Computed values

In experiments on NaBr (Fm-3m), the band gap is 7.5 eV (NaCl structure, approximate value).
Q: What does r²SCAN+D4 give for rock-salt NaBr (Fm-3m)?
A: The calculated band-gap energy is 5.02 eV.

Q: What does PBEsol give for the orthorhombic Al5Ge (100) surface (Cmmm)?
A: The specific surface energy is 0.92 J/m^2.

Q: What does r²SCAN with HSE06 band edges give for a Zn antisite on the Mg site in monoclinic Mg5O6Zn (C2/m) (4g site at (0, 0.33, 0), under growth conditions most favorable to the defect)?
A: The formation energy in the 0 charge state with the Fermi level at the valence band maximum is 0.28 eV.

Task: estimate the r²SCAN and r²SCAN+rVV10 result for rhombohedral ordered Hg0.2Cd0.8S (R3m).
Answer: maximum Pockels coefficient r_max 7.35 pm/V, max. electro-optic FOM (n³r) 115 pm/V and max. EO figure of merit n³r/εr (εr parallel to the field) 10.3 pm/V

Q: What does r2SCAN give for Zr3PtC (Imma)?
A: The resistivity–mean free path product along the worst axis is 32.5 ×10⁻¹⁶ Ω m².

Q: What does r²SCAN+rVV10 shifted to the HSE06 gap give for triclinic C9H10NO9Sm (P-1)?
A: The refractive index extrapolated to infinite wavelength is 1.70, the ion-clamped dielectric constant is 2.89, the refractive index at 589 nm is 1.74, the optical birefringence (λ → ∞) is 0.238, the optical anisotropy Δn (589 nm) is 0.282 and the Abbe number Vd is 21.

Q: What does r2SCAN give for orthorhombic AuBaSn4 (Cmcm)?
A: The mean atoms-in-molecules (AIM) basin volume for Ba is 27.7 Å^3, the mean atoms-in-molecules (AIM) basin volume for Au is 26.0 Å^3 and the mean atoms-in-molecules (AIM) basin volume for Sn is 29.9 Å^3.

Task: estimate the r²SCAN+U result for orthorhombic F2HMn2O3P (Pnma).
Answer: C44 32.4 GPa, C55 30.5 GPa and C66 36.0 GPa

Task: estimate the r2SCAN result for tetragonal As2LaO8Y (I-4).
Answer: principal EFG component Vzz at the La site -4.90 ×10²¹ V/m², η of the EFG at La 0.00, absolute value of the nuclear quadrupole coupling constant of lanthanum 24.4 MHz, highest pure quadrupole resonance frequency of lanthanum 5.23 MHz, principal EFG component Vzz at the Y site -0.38 ×10²¹ V/m² and η of the EFG at Y 0.00

Q: What does r2SCAN give for CaCu2In (Pmma)?
A: The calculated band-gap energy is 0.00 eV.

Q: What does r²SCAN+rVV10 give for monoclinic Cl3La6PtRu2 (C2/m)?
A: The mean atoms-in-molecules (AIM) basin volume for La is 24.5 Å^3, the mean atoms-in-molecules (AIM) basin volume for Ru is 30.2 Å^3, the mean atoms-in-molecules (AIM) basin volume for Pt is 33.6 Å^3 and the mean atoms-in-molecules (AIM) basin volume for Cl is 30.7 Å^3.

Q: What does HSE06 give for monoclinic Cu2K2NpSe4 (C2/m)?
A: The calculated smallest direct gap is 1.41 eV.

Q: What does r²SCAN shifted to the HSE06 gap give for defect chalcopyrite cobalt thiogallate?
A: The RI at 589 nm (polarization ⊥ c) is 2.45 and the nc(589 nm) is 2.41.

Experiment gives YN (Fm-3m) an electron mobility of 10.4 cm²/(V s) (film, 7.7e+19 carriers per cm³, 298 K, Hall mobility).
Q: What does PBEsol on HSE06 bands + SOC give for hexagonal yttrium nitride (YN) (P6_3/mmc)?
A: The 300 K electron mobility averaged over x, y and z is 155.5 cm² V⁻¹ s⁻¹, the electron mobility in the ab plane at 300 K is 119.0 cm² V⁻¹ s⁻¹, the μe,∥c (300 K) is 228.4 cm² V⁻¹ s⁻¹, the isotropically averaged hole mobility (T = 300 K) is 135.2 cm² V⁻¹ s⁻¹, the μh in the basal plane at 300 K is 76.34 cm² V⁻¹ s⁻¹ and the c-axis hole mobility at 300 K is 252.8 cm² V⁻¹ s⁻¹.

Q: What does HISS give for tetragonal Ba2NaSr (P4mm) (using the Ba2SrCa cell parameters)?
A: The density of electronic states g(E) within roughly 0.2 eV on either side of the Fermi level is 1.126 states/eV per atom and the ⟨vF⟩ is 2.784 10⁵ m/s.

As measured, C (diamond, Fd-3m) has a shear modulus of 535.7 GPa (isotropic polycrystal average), a Young's modulus of 1140 GPa, a Poisson's ratio of 0.07 (CVD) and a bulk modulus of 441.8 GPa (single crystal, 300.7 K, adiabatic). As measured, C (graphite, P63/mmc) has a density of 2.26 g/cm³ (298 K).
Task: estimate the r²SCAN+rVV10 result for rhombohedral graphite (C) (R-3m).
Answer: shear elastic modulus 121 GPa, Young's modulus 292 GPa, Poisson ratio 0.20, volumetric mass density 2.28 g cm⁻³, bulk modulus under hydrostatic loading 37.7 GPa and universal elastic anisotropy (AU) 104

Task: estimate the r²SCAN+U+rVV10 result for monoclinic AgBrCl6Mn (C2).
Answer: principal EFG component Vzz at the Ag site -5.88 ×10²¹ V/m², η of the EFG at Ag 0.12, principal EFG component Vzz at the Mn site 4.59 ×10²¹ V/m², η of the EFG at Mn 0.02, absolute value of the nuclear quadrupole coupling constant of manganese 36.6 MHz and highest pure quadrupole resonance frequency of manganese 11.0 MHz

Q: What does r2SCAN give for Sc2TaCo9 (R-3m)?
A: The principal EFG component Vzz at the Sc site is 0.36 ×10²¹ V/m², the η of the EFG at Sc is 0.00, the absolute value of the nuclear quadrupole coupling constant of scandium is 1.93 MHz, the highest pure quadrupole resonance frequency of scandium is 0.413 MHz, the principal EFG component Vzz at the Ta site is 23.2 ×10²¹ V/m² and the η of the EFG at Ta is 0.00.

Q: What does r2SCAN give for cubic TeZr7 (Fm-3m)?
A: The L* value is 79, the CIELAB a* is 1, the b* value is -2 and the CIELAB chroma is 2.

Task: estimate the HSE06 result for tetragonal ordered In0.5Al0.5Se (P4/mmm) (using the InSbSe2 cell parameters).
Answer: calculated band-gap energy 0.00 eV

Task: estimate the HSE06 result for an Al-for-Ge substitution in thortveitite-type scandium pyrogermanate (remark: further charges may be stable; The perfect crystal gains by a distortion that a defect or a carrier set off in another calculation, so it is probably unstable at 0 K, and these numbers are for the undistorted form).
Answer: (-1/+2) level relative to the valence band maximum 1.50 eV and (-1/+2) level's depth below the conduction band minimum 4.84 eV

Q: What does HSE06 give for monoclinic Br6ReTl (C2/c)?
A: The calculated spin-resolved band gap (one channel) is 1.59 eV.

Task: estimate the r2SCAN result for monoclinic O5SiSnSr (C2/c).
Answer: highest phonon frequency ω_max 981 cm⁻¹, highest LO phonon frequency at Γ 981 cm⁻¹, phonon band center 414 cm⁻¹, Debye temperature from the mean lattice vibrational frequency 793 K, largest gap in the phonon spectrum 160 cm⁻¹ and vibrational energy at 0 K 76.9 meV/atom

Q: What does r2SCAN give for Lu2IBr5 (Fdd2)?
A: The E_form is -2.00 eV/atom.